First-principles data

## Cu3Ag2 intermetallic (space group No. 139)
r2SCAN meta-GGA results
ρ: 9.78 g/cm³
formation energy ΔEcp relative to the most competing phases: 69 meV atom⁻¹
cohesive energy of the solid: 3.42 eV atom⁻¹
density of states at the Fermi level: 0.28 per eV per atom